{"compound": "CuIn", "space_group": "P4/mmm, No. 123", "method": "AM05", "unit cell volume (2 atoms) [Å³]": 33.44}
{"compound": "AlBN2", "space_group": "P3m1", "method": "GGA-PBEsol", "unit cell volume [Å³]": 130.5, "number of atoms in the cell": 16}
{"compound": "Tl2SCl6", "space_group": "Fm-3m, No. 225", "method": "LAK", "unit cell volume [Å³]": 960.1, "number of atoms in the cell": 36, "volume per atom [Å³]": 26.67}
{"compound": "RhAgRu6", "space_group": "P2/m, No. 10", "method": "GGA-PBEsol", "unit cell volume (Z = 1) [Å³]": 110.0}
{"compound": "CsCl-type ruthenium monosilicide", "method": "rev-vdW-DF2", "unit cell volume [Å³]": 25.34, "number of formula units Z": 1}
{"compound": "Y3O4", "space_group": "C2/c, No. 15", "method": "r²SCAN", "unit cell volume (Z = 8) [Å³]": 878.1}
{"compound": "Al", "space_group": "Fm-3m", "method": "LDA", "unit cell volume (4 atoms) [Å³]": 62.97}
{"compound": "SrBiAgSe3", "space_group": "Cmcm, No. 63", "method": "r2SCAN+D3(BJ)", "unit cell volume (24 atoms) [Å³]": 622.4}
{"compound": "LiPbBiBr6", "space_group": "P-31c, No. 163", "method": "r2SCAN+rVV10", "unit cell volume (18 atoms) [Å³]": 569.2, "volume per atom [Å³]": 31.62}
{"compound": "Zr3TiCo4Sb4", "space_group": "P-43m, No. 215", "method": "PET-OMat-S (machine-learned potential)", "unit cell volume [Å³]": 221.7, "number of formula units Z": 1, "volume per atom [Å³]": 18.48}
{"compound": "Ir2As2TeSe", "space_group": "P2_1, No. 4", "method": "HSE06", "unit cell volume [Å³]": 222.5, "number of formula units Z": 2}
{"compound": "NbMo", "space_group": "Pm-3m, No. 221", "method": "optB88-vdW", "unit cell volume (Z = 1) [Å³]": 33.57}